Computed values

At the BEEF-vdW level, trigonal In$_2$ZrHf$_3$C$_2$ (P-3m1) (P-3m1-type order, 0% pairs of dissimilar atoms) (remark: doubtful: it includes the strain energy of another functional's geometry) shows a relative energy E$_{rel}$ (reference: P3m1 ordering) of 0.946 meV atom⁻¹.